Gd$_{3}$NbO$_{7}$ (P$\bar{1}$) (evaluated at temperature T = 300 K) was studied in r²SCAN, where its frequency below which heat is carried in 100 nm grains (50%) equals 61 cm-1 and its frequency below which heat is carried in 100 nm grains (90%) equals 332 cm-1.
Nb12WMn3 (Fm-3) (double counting: fixed, bands: r2scan, kelvin: 600) was studied in r2SCAN+DMFT at 600 K with a fixed double counting, where its magnetic ions' share of the states at the poorer edge of the gap by DMFT, taken as 0 if there is no gap or a wide band sets it equals 0.00 %.
Within r²SCAN, LuY$_{7}$O$_{12}$ (I2$_{1}$2$_{1}$2$_{1}$) is found to have a bulk over shear modulus of 2.25, a longitudinal sound speed of 6.58 km/s, a transverse sound speed of 3.48 km/s, a mean sound speed of 3.89 km/s, a Debye temperature of 471 K and a minimum lattice thermal conductivity of 1.2 W/(m K).
Within MACE-MPA-0 (machine-learned potential), Hf3CN2 (Immm) is found to have a formation energy of -1.62 eV/atom.